Calculated properties

| crystal | space group | case | method | remark | result | measured |
|---|---|---|---|---|---|---|
| V2MoPd | P4/mmm | - | r2SCAN | - | formation energy relative to the convex hull 75 meV per atom; atomization energy per atom 4.89 eV per atom; electronic DOS g(EF) 0.96 per eV per atom; γ_band 9.04 mJ/(mol K²); crystallographic density Dx 8.77 g cm⁻³ | - |
| Ba5Au2Ga | I4/mcm | - | r2SCAN | - | formation energy relative to the convex hull 29 meV per atom; atomization energy per atom 3.00 eV per atom; electronic DOS g(EF) 0.81 per eV per atom; γ_band 15.20 mJ/(mol K²); crystallographic density Dx 6.16 g cm⁻³; heat of formation with spin-orbit effects included -0.520 eV per atom | - |
| Pt8Al21 (Al → Sn substitution at 21 of 42 Al sites) | - | - | r2SCAN | it fails the test of stability | reaction volume change ΔV/V0 (elements → compound) -0.02 %; enthalpy of formation -0.5332 eV/atom; E_hull (compound itself excluded from the hull) 0.1757 eV/atom | - |
| LiSr3Cd | Cmcm | - | r2SCAN | - | formation energy relative to the convex hull 15 meV per atom; atomization energy per atom 1.74 eV per atom; electronic DOS g(EF) 1.03 per eV per atom; γ_band 12.15 mJ/(mol K²); crystallographic density Dx 3.25 g cm⁻³ | - |
| LaCePt2Sb2 | P3m1 | - | r²SCAN+rVV10 | - | formation energy relative to the convex hull 6 meV per atom; atomization energy per atom 5.67 eV per atom; electronic DOS g(EF) 0.16 per eV per atom; γ_band 2.28 mJ/(mol K²); crystallographic density Dx 10.21 g cm⁻³; heat of formation with spin-orbit effects included -1.250 eV per atom | - |
| Ni15PdZn4 | P4/mmm | - | r2SCAN | - | formation energy relative to the convex hull 62 meV per atom; atomization energy per atom 4.06 eV per atom; electronic DOS g(EF) 0.82 per eV per atom; γ_band 38.6 mJ/(mol K²); crystallographic density Dx 9.30 g cm⁻³ | - |
| amorphous Te55Se40Ge5 | - | - | r²SCAN+rVV10 | a learned potential made the glass | vibrational entropy at 300 K 5.80 k_B per atom; ZPE 19.9 meV per atom | - |
| RuPt2AgCu4 | R-3m | +1.5% biaxial strain in the (11-20) plane | PBEsol+DMFT | - | electronic specific-heat coefficient γ 31.440 mJ/(mol K²) | - |
| AlTa3Te6 | Pnma | - | r²SCAN+rVV10 | - | formation energy relative to the convex hull 7 meV per atom; atomization energy per atom 4.83 eV per atom; electronic DOS g(EF) 0.49 per eV per atom; γ_band 11.6 mJ/(mol K²); crystallographic density Dx 8.34 g cm⁻³; heat of formation with spin-orbit effects included -0.446 eV per atom | - |
| Sr2SnS4 | Ama2 | - | r²SCAN+rVV10 | - | vibrational entropy at 50 K 33.6 J/(mol K); vibrational entropy at 100 K 89.6 J/(mol K); vibrational entropy at 200 K 179.9 J/(mol K); vibrational entropy at 298 K 242.2 J/(mol K); vibrational entropy at 600 K 359.1 J/(mol K); vibrational entropy at 1000 K 447.3 J/(mol K) | - |
| IrIn2 | Fm-3m | - | r2SCAN | - | softest optical mode frequency at q = 0 (negative if unstable) 143.9 1/cm; isotropically averaged linear thermal expansion coefficient (TEC) at 300 K 9.510 10⁻⁶/K; overall Grueneisen parameter (T = 300 K) 1.811; CP(T = 300 K) 74.79 J/(mol K); entropy S at T = 298.15 K 124.23 J/(mol K) | - |
| Mn7Ni | Pmmm | +1.5% biaxial strain in the (001) plane | PBEsol+DMFT | - | electronic specific-heat coefficient γ 53.488 mJ/(mol K²) | - |
| rock-salt gallium phosphide (GaP) | - | - | PBEsol | - | isotropically averaged linear thermal expansion coefficient (TEC) at 300 K 19.07 10⁻⁶/K; overall Grueneisen parameter (T = 300 K) 2.359; CP(T = 300 K) 49.96 J/(mol K); entropy S at T = 298.15 K 70.28 J/(mol K) | GaP (F-43m): Grüneisen parameter 0.76 (high-temperature value, thermal expansion); GaP (cubic, F-43m): standard entropy 52.3 J/(mol K) (298 K); GaP (zincblende, F-43m): linear thermal expansion coefficient 5.3 10⁻⁶/K (single crystal, 300 K, n-type, 1-8e16 cm-3), heat capacity 44.1 J/(mol K) (298.15 K) |
| Y2NiGa | P4/mmm | - | PBEsol+DMFT | - | electronic specific-heat coefficient γ 6.528 mJ/(mol K²) | - |
| MnHf3Te8 | R-3m | - | r²SCAN+rVV10 | - | formation energy relative to the convex hull 39 meV per atom; atomization energy per atom 4.43 eV per atom; electronic DOS g(EF) 0.30 per eV per atom; γ_band 8.4 mJ/(mol K²); crystallographic density Dx 7.26 g cm⁻³; heat of formation with spin-orbit effects included -0.800 eV per atom | - |
| Mn3Mo | Immm | -2.4% biaxial strain in the (001) plane, other dimensions held | PBEsol+DMFT | - | electronic specific-heat coefficient γ 45.04 mJ/(mol K²) | - |
| ScCuAuIn | F-43m | - | r2SCAN | - | formation energy relative to the convex hull 58 meV per atom; atomization energy per atom 3.95 eV per atom; electronic DOS g(EF) 0.37 per eV per atom; γ_band 3.52 mJ/(mol K²); crystallographic density Dx 9.85 g cm⁻³; heat of formation with spin-orbit effects included -0.525 eV per atom | - |
| LaPtPdIn(10-10) slab | P63mc | 4.0 Å film | PBEsol+DMFT | - | electronic specific-heat coefficient γ 8.296 mJ/(mol K²) | - |
| LuRhO3 | Pnma | - | r2SCAN | - | isochoric heat capacity CV at T = 50 K 18.0 J/(mol K); isochoric heat capacity CV at T = 100 K 42.0 J/(mol K); isochoric heat capacity CV at T = 200 K 76.5 J/(mol K); isochoric heat capacity CV at T = 298 K 96.0 J/(mol K); isochoric heat capacity CV at T = 600 K 116.0 J/(mol K); isochoric heat capacity CV at T = 1000 K 121.5 J/(mol K) | - |
| LaRh2Ge | Cmcm | - | r2SCAN | - | formation energy relative to the convex hull 0.0 meV per atom; atomization energy per atom 5.60 eV per atom; electronic DOS g(EF) 0.42 per eV per atom; γ_band 3.96 mJ/(mol K²); crystallographic density Dx 8.85 g cm⁻³ | - |
| magnesium sesquicarbide (Mg2C3) | C2/m | - | r2SCAN | - | vibrational entropy at 50 K 1.5 J/(mol K); vibrational entropy at 100 K 11.5 J/(mol K); vibrational entropy at 200 K 44.5 J/(mol K); vibrational entropy at 298 K 74.5 J/(mol K); vibrational entropy at 600 K 143.0 J/(mol K); vibrational entropy at 1000 K 200.5 J/(mol K) | - |
| HfTe4 | P4/mcc | - | r2SCAN | - | softest optical mode frequency at q = 0 (negative if unstable) 58.84 1/cm; isotropically averaged linear thermal expansion coefficient (TEC) at 300 K 12.10 10⁻⁶/K; overall Grueneisen parameter (T = 300 K) 0.866; CP(T = 300 K) 123.60 J/(mol K); entropy S at T = 298.15 K 221.00 J/(mol K) | - |
| TiV4Al | Cmmm | - | r2SCAN | - | formation energy relative to the convex hull 62 meV per atom; atomization energy per atom 4.62 eV per atom; electronic DOS g(EF) 0.75 per eV per atom; γ_band 10.68 mJ/(mol K²); crystallographic density Dx 5.21 g cm⁻³ | - |
| SrAg3F12 | R-3c | - | r2SCAN | - | formation energy relative to the convex hull 58 meV per atom; atomization energy per atom 2.95 eV per atom; electronic DOS g(EF) 0.57 per eV per atom; γ_band 21.4 mJ/(mol K²); crystallographic density Dx 4.87 g cm⁻³ | - |